optB88-vdW run on LaY5As6 (C2/m) (remark: doubtful: it includes the strain energy of another functional's geometry) finished: formation energy from the elements = -1.65 eV per atom
r2SCAN run on Sr3RhGe3 (Cmcm, No. 63) finished: ρλ product along the least favorable axis = 152 ×10⁻¹⁶ Ω m²
r2SCAN+rVV10 run on ZrGe3 (Cmcm, No. 63) finished: ρ = 7.06 g/cm3, energy above the convex hull of competing phases = 90 meV atom⁻¹, energy of cohesion = 4.95 eV per atom, electronic density of states at the Fermi level N(E_F) = 0.25 per eV per atom
r2SCAN run on K4NaCd3F12 (Im-3m) finished: nearest-neighbour Cd–F distance = 2.12 Å, nearest-neighbour Na–F distance = 2.22 Å, nearest-neighbour K–F distance = 3.07 Å
r2SCAN run on DyCu2Al5 (Immm, No. 71) finished: modulus of rigidity (G) = 67 GPa, Young's modulus = 166 GPa
HSE06 run on NaBaIrH6 (F-43m) finished: calculated electronic band gap = 4.55 eV
r2SCAN run on MgF2 (I41/amd) finished: highest longitudinal-optic (LO) polar mode frequency = 632 cm^-1
r2SCAN with HSE06 band edges run on elpasolite Cs2NaScF6, point defect O_{F} finished: zero-phonon line for electron capture in charge state 0 = 4.85 eV, relaxation energy E_rel (electron capture, initial charge 0) = 1.59 eV, mean phonon energy E_ph for capture of an electron by the 0 charge state = 46 meV, Huang–Rhys factor (lower bound) for electron capture in the 0 charge state = 34.6, free-to-bound emission peak (radiative electron capture, initial q = 0) = 3.26 eV